First-principles data

| formula | space group | system | measured | method | result |
|---|---|---|---|---|---|
| NaCaMn2(HPO4)2(PO4) | C2/c | - | - | r²SCAN+U and HSE06 | strongest IR peak position 2597 cm^-1; intensity of the strongest IR band 7399 km/mol; total infrared absorption intensity 21543 km/mol; max. polar LO freq. 2711 cm^-1 |
| YScMg | Cmcm | - | - | r²SCAN | worst-axis ρ0λ 47.9 ×10⁻¹⁶ Ω m²; spin polarisation of the current -4 % |
| Na₂Ag₂Br₅ | Ima2 | - | - | r²SCAN+rVV10 | EFG Vzz (Na) 0.76 ×10²¹ V/m²; EFG asymmetry parameter η at the Na site 0.24; absolute value of eQV_zz/h at the sodium nucleus 1.91 MHz; highest Na NQR frequency 0.962 MHz |
| MgGa₂SiN₄ | I4̄2m | - | - | mBJ | hole conductivity effective mass (directional harmonic mean) 1.095 m_0 |
| Bi₂In₂S₅O | P1 | -1.5% biaxial strain in the (010) plane | - | HSE | calculated bandgap energy 1.92 eV |
| BeHg4Se5 | I-4 | +2% biaxial strain in the (001) plane, other dimensions held | - | HSE | calculated direct gap Eg,dir 0.487 eV; elastic strain energy 7.351 meV/atom; average in-plane normal stress (+ tensile, − compressive) 2.154 GPa |
| CdSbAsO₆ | P3̄1c | - | - | r²SCAN | CBM effective mass 0.28 m_0 |
| wurtzite CdO | P63mc | - | CdO (cubic, Fm-3m): smallest direct gap 2.27 eV | HSE | calculated direct gap Eg,dir 0.883 eV |